First-principles data

formula; space group; functional; result
Rb5LiNiSi2O8; C2/c; r2SCAN+U; "energy above the convex hull 19 meV per atom; mass per unit volume 3.77 g cm⁻³"
BaMg2Al2N4; Cm; r2SCAN meta-GGA; "energy above the convex hull 6 meV per atom; cohesive energy of the solid 4.74 eV atom⁻¹; mass per unit volume 4.25 g cm⁻³"
Rb2Zr3OF12; R-3m; r2SCAN meta-GGA; "energy above the convex hull 0.0 meV per atom; cohesive energy of the solid 5.66 eV atom⁻¹; mass per unit volume 4.43 g cm⁻³"
C28H16N4O2S2; P-1; r2SCAN+rVV10; "energy above the convex hull 319 meV per atom; cohesive energy of the solid 5.40 eV atom⁻¹; mass per unit volume 1.54 g cm⁻³"